DFT results

formula  space group  case  theory  remark  result
monoclinic double perovskite Sr₂InNbO₆  -  Dy at the Sr position  HSE  4f levels left out  ε(0/+) − Ev 4.44 eV; Ec − ε(0/+) 0.84 eV
Ge₃O₄  P4₂/mbc  O vacancy defect, site 8g at 0.33 0.83 0.25  r2SCAN with HSE06 band edges  further charges may be stable  ε(2-/-) − Ev 2.27 eV; Ec − ε(2-/-) 0.91 eV
KBaYSi₂O₇  P2₁/c  Ba vacancy defect  DD-RSH-CAM  -  ε(2-/-) − Ev 2.60 eV; Ec − ε(2-/-) 6.04 eV
InGaZnO₄ (indium gallium zinc oxide)  P2/m  interstitial H atom neighboring a Zn-on-Ga antisite defect, an ordered alloy  HSE  -  ε(0/+) − Ev 0.12 eV; Ec − ε(0/+) 2.86 eV
TiSn₉O₂₀  C2/m  Ti vacancy defect  r2SCAN with HSE06 band edges  -  ε(0/+) − Ev 1.35 eV; Ec − ε(0/+) 1.92 eV; ε(4-/3-) − Ev 2.46 eV; Ec − ε(4-/3-) 0.81 eV
LiNbO3-type zinc tin trioxide  -  Sn interstitial  HSE  further charges may be stable  ε(3+/4+) − Ev 2.92 eV; Ec − ε(3+/4+) 0.22 eV; ε(2+/3+) − Ev 3.02 eV; Ec − ε(2+/3+) 0.12 eV; ε(+/2+) − Ev 3.09 eV; Ec − ε(+/2+) 0.05 eV
SnO (tin(II) oxide)  Pmn2₁  F at the O position  HSE  -  ε(-/+) − Ev 1.82 eV; Ec − ε(-/+) 0.26 eV
SrLu₂O₄ (strontium lutetium oxide)  Pnma  O vacancy defect, site 4c at 0.48 0.25 0.28  DD-RSH-CAM  further charges may be stable  ε(+/2+) − Ev 3.72 eV; Ec − ε(+/2+) 3.06 eV; ε(0/+) − Ev 4.94 eV; Ec − ε(0/+) 1.83 eV
Ge2SiAs3  C2/m  S on As's site, site 4i at 0.34 0 0.33  r2SCAN+rVV10 with HSE06 band edges  -  ε(0/+) − Ev 1.06 eV; Ec − ε(0/+) 0.04 eV
Hf7ZrO16  P1  interstitial H  r2SCAN with HSE06 band edges  -  ε(-/+) − Ev 3.87 eV; Ec − ε(-/+) 2.03 eV
Lu2Mo3O12  Pbcn  Nb on Mo's site, site 8d at 0.14 0.39 0.38  HSE  -  ε(+/2+) − Ev 1.22 eV; Ec − ε(+/2+) 4.26 eV; ε(-/+) − Ev 1.70 eV; Ec − ε(-/+) 3.78 eV
LaSiP₃  P2₁/c  Se at the P position, site 4e at 0.32 0.71 0.74  DD-RSH-CAM  further charges may be stable  ε(0/+) − Ev 1.19 eV; Ec − ε(0/+) 0.02 eV
4H-carborundum  -  O at the C position neighboring Al at the Si position  HSE  -  ε(0/+) − Ev 2.62 eV; Ec − ε(0/+) 0.52 eV; ε(-/0) − Ev 2.90 eV; Ec − ε(-/0) 0.24 eV
Bi₄In₂S₉  P-3c1  Mg at the In position  HSE  -  ε(-/0) − Ev 0.00 eV; Ec − ε(-/0) 1.26 eV
Sr2Zr3O8  C2/m  Sr on Zr's site, site 4h at 0 0.26 0.5  HSE  -  ε(2+/3+) − Ev 0.43 eV; Ec − ε(2+/3+) 5.08 eV; ε(-/2+) − Ev 0.94 eV; Ec − ε(-/2+) 4.56 eV; ε(2-/-) − Ev 1.33 eV; Ec − ε(2-/-) 4.18 eV
MoS₂ (moly disulfide)  P6₃/mmc  interstitial H atom  HSE  The perfect crystal gains by a distortion that a defect or a carrier set off in another calculation, so it is probably unstable at 0 K, and these numbers are for the undistorted form  ε(0/+) − Ev 1.33 eV; Ec − ε(0/+) 0.41 eV; ε(-/0) − Ev 1.57 eV; Ec − ε(-/0) 0.17 eV
zircon-type yttrium vanadate  -  Y-on-vanadium antisite defect  HSE  -  ε(2+/4+) − Ev 0.90 eV; Ec − ε(2+/4+) 3.67 eV; ε(+/2+) − Ev 1.46 eV; Ec − ε(+/2+) 3.11 eV
Ba₄RhSbO₈  Cmmm  Rh vacancy defect  HSE  -  ε(3-/2-) − Ev 0.82 eV; Ec − ε(3-/2-) 1.03 eV
ordered Ga₀.₂₅Al₀.₇₅N  Cm  Al interstitial  HSE  -  ε(-/0) − Ev 4.64 eV; Ec − ε(-/0) 0.25 eV
ZrO2  P42/nmc  interstitial Ti  HSE  further charges may be stable  ε(2+/4+) − Ev 3.37 eV; Ec − ε(2+/4+) 2.34 eV; ε(+/2+) − Ev 4.12 eV; Ec − ε(+/2+) 1.60 eV; ε(0/+) − Ev 4.40 eV; Ec − ε(0/+) 1.32 eV
La₄Al₂O₉  P2₁/c  Al vacancy defect, site 4e at 0.15 0.19 0.62  HSE  -  ε(-/0) − Ev 2.06 eV; Ec − ε(-/0) 3.66 eV; ε(3-/-) − Ev 2.41 eV; Ec − ε(3-/-) 3.31 eV
SrHg₂O₂Cl₂  P2₁/c  Cl-on-O antisite defect, site 4e at 0.33 0.08 1.0  HSE  -  ε(-/+) − Ev 2.50 eV; Ec − ε(-/+) 0.58 eV
Zn₃Te₂Se  Cc  F at the Se position  DD-RSH-CAM  -  ε(-/+) − Ev 1.71 eV; Ec − ε(-/+) 1.01 eV
Cd₃SiO₅ (cadmium oxyorthosilicate)  P4/nmm  Cr at the Cd position, site 2c at 0.25 0.25 0.46  HSE  further charges may be stable  ε(2+/3+) − Ev 0.15 eV; Ec − ε(2+/3+) 2.36 eV; ε(+/2+) − Ev 1.10 eV; Ec − ε(+/2+) 1.41 eV